| Formula | Theory | Remark | Result |
|---|---|---|---|
| orthorhombic NdGaO₃ (001) on top of cubic Ba₂MgWO₆ (110) | r2SCAN+rVV10 | - | work of separation 2.74 J/m^2; shortest nearest-neighbor distance across the interface 2.01 Å; interfacial dipole 0.596 eV |
| P3121 Se(10-10) on P-3m1 HfS2(0001) | r2SCAN+rVV10 | - | work of separation 0.252 J/m^2; shortest nearest-neighbor distance across the interface 3.23 Å; interfacial dipole -0.260 eV |
| IrSi (011)–Au (001) interface | r2SCAN+rVV10 | - | work of separation 2.50 J/m^2; adhesion energy W_ad (capped at twice the metal's surface energy) 2.50 J/m^2; Young's contact angle 37 degrees; interfacial separation 1.86 Å |
| tetragonal TaRu (110) on top of cubic Nb (100), lattice match 4 | r2SCAN+rVV10 | - | work of separation 4.55 J/m^2; shortest nearest-neighbor distance across the interface 2.56 Å; junction contact potential 1.03 eV |
| cubic ScAl₃ (110) on top of monoclinic MgMoO₄ (110) | r2SCAN+rVV10 | this method failed a lab check: work of separation | work of separation 1.17 J/m^2 |
| rhombohedral Ba₂PCl (101̄4) on top of cubic Ge (100) | r2SCAN+rVV10 | - | work of separation 1.21 J/m^2; shortest nearest-neighbor distance across the interface 2.34 Å; interfacial dipole -1.77 eV |
| TiO₂ (110) [P4₂/mnm] on top of orthorhombic Cs₂P₃ (111) | r2SCAN+rVV10 | - | work of separation 0.525 J/m^2; shortest nearest-neighbor distance across the interface 2.97 Å; interfacial dipole 2.57 eV |
| F-43m BAs(110) on Ia-3 La2O3(110) | r2SCAN+rVV10 | - | work of separation 0.83 J/m^2; shortest nearest-neighbor distance across the interface 1.37 Å; interfacial dipole 1.90 eV |
| cubic ZnGa₂O₄ (100) on top of orthorhombic SrHfO₃ (010) | r2SCAN+rVV10 | - | work of separation 2.07 J/m^2; shortest nearest-neighbor distance across the interface 1.90 Å; interfacial dipole 1.04 eV |
| P63mc AlN(10-10) on P63/m Si3N4(11-20) | r2SCAN+rVV10 | - | work of separation 1.93 J/m^2; shortest nearest-neighbor distance across the interface 1.54 Å; interfacial dipole -2.75 eV |
| monoclinic MgV₂O₆ (101̄) on top of tetragonal ZrO₂ (001) | r2SCAN+rVV10 | - | work of separation 1.20 J/m^2; shortest nearest-neighbor distance across the interface 1.97 Å; interfacial dipole -0.16 eV |
| Pm-3m PrCd(111) on P63/mmc MoS2(0001) | r2SCAN+rVV10 | this method failed a lab check: work of separation | work of separation 1.19 J/m^2 |